Calculated properties

compound, symmetry, method, result
Ca6Au5In, Cmmm, r2SCAN, energy above hull 52 meV/atom; cohesive energy 3.42 eV/atom; states at Fermi level 0.64 per eV per atom; unenhanced Sommerfeld coefficient 18.0 mJ/(mol K²); density 7.65 g/cm³; formation energy with spin-orbit coupling -0.763 eV/atom
Y3GeS2, Immm, r2SCAN, energy above hull 0.0 meV/atom; cohesive energy 5.64 eV/atom; states at Fermi level 0.26 per eV per atom; unenhanced Sommerfeld coefficient 3.66 mJ/(mol K²); density 4.91 g/cm³
Y2CoSi2, C2/m, r2SCAN, energy above hull 18 meV/atom; cohesive energy 5.23 eV/atom; states at Fermi level 0.53 per eV per atom; unenhanced Sommerfeld coefficient 6.20 mJ/(mol K²); density 5.15 g/cm³
Ni5SiSb, P4/mmm, r2SCAN, energy above hull 57 meV/atom; cohesive energy 4.62 eV/atom; states at Fermi level 0.55 per eV per atom; unenhanced Sommerfeld coefficient 9.03 mJ/(mol K²); density 8.37 g/cm³; formation energy with spin-orbit coupling -0.264 eV/atom
Y2PdGe3, Fmmm, r2SCAN, energy above hull 2 meV/atom; cohesive energy 4.88 eV/atom; states at Fermi level 0.44 per eV per atom; unenhanced Sommerfeld coefficient 6.18 mJ/(mol K²); density 6.73 g/cm³
RuBr2Cl, Amm2, r²SCAN+rVV10, energy above hull 7 meV/atom; cohesive energy 3.28 eV/atom; states at Fermi level 0.61 per eV per atom; unenhanced Sommerfeld coefficient 5.76 mJ/(mol K²); density 4.93 g/cm³
FePd4Pt4, I4/mmm, r2SCAN, energy above hull 9 meV/atom; cohesive energy 5.01 eV/atom; states at Fermi level 0.68 per eV per atom; unenhanced Sommerfeld coefficient 14.49 mJ/(mol K²); density 15.66 g/cm³; formation energy with spin-orbit coupling -0.142 eV/atom
AgAu7Ga2, I4/mmm, r2SCAN, energy above hull 27 meV/atom; cohesive energy 3.34 eV/atom; states at Fermi level 0.31 per eV per atom; unenhanced Sommerfeld coefficient 7.3 mJ/(mol K²); density 14.81 g/cm³; formation energy with spin-orbit coupling -0.090 eV/atom
Ti4NbIn3, I4/mmm, r2SCAN, energy above hull 6 meV/atom; cohesive energy 4.28 eV/atom; states at Fermi level 0.48 per eV per atom; unenhanced Sommerfeld coefficient 9.04 mJ/(mol K²); density 7.08 g/cm³
Zr3PdAl3Si2, P-62m, r2SCAN, energy above hull 76 meV/atom; cohesive energy 5.36 eV/atom; states at Fermi level 0.58 per eV per atom; unenhanced Sommerfeld coefficient 12.24 mJ/(mol K²); density 5.63 g/cm³
W2Ni21B6, Fm-3m, r2SCAN, energy above hull 0.0 meV/atom; cohesive energy 5.42 eV/atom; states at Fermi level 0.53 per eV per atom; unenhanced Sommerfeld coefficient 36.2 mJ/(mol K²); density 9.86 g/cm³; formation energy with spin-orbit coupling -0.218 eV/atom
Ti2WGe6, C222, r2SCAN, energy above hull 74 meV/atom; cohesive energy 4.74 eV/atom; states at Fermi level 0.26 per eV per atom; unenhanced Sommerfeld coefficient 5.58 mJ/(mol K²); density 8.54 g/cm³; formation energy with spin-orbit coupling -0.221 eV/atom
Ca2ZrIr3, P63/mmc, r2SCAN, energy above hull 0.0 meV/atom; cohesive energy 5.85 eV/atom; states at Fermi level 0.81 per eV per atom; unenhanced Sommerfeld coefficient 11.40 mJ/(mol K²); density 10.69 g/cm³; formation energy with spin-orbit coupling -0.634 eV/atom
La2Rh3As, R-3m, r2SCAN, energy above hull 103 meV/atom; cohesive energy 5.41 eV/atom; states at Fermi level 0.65 per eV per atom; unenhanced Sommerfeld coefficient 9.12 mJ/(mol K²); density 9.70 g/cm³
Zr4IrPd, Cmmm, r2SCAN, energy above hull 31 meV/atom; cohesive energy 6.26 eV/atom; states at Fermi level 0.59 per eV per atom; unenhanced Sommerfeld coefficient 8.28 mJ/(mol K²); density 9.36 g/cm³; formation energy with spin-orbit coupling -0.592 eV/atom
Ta2Co3Ni2, C2/m, r2SCAN, energy above hull 75 meV/atom; cohesive energy 5.77 eV/atom; states at Fermi level 0.62 per eV per atom; unenhanced Sommerfeld coefficient 10.22 mJ/(mol K²); density 12.49 g/cm³; formation energy with spin-orbit coupling -0.147 eV/atom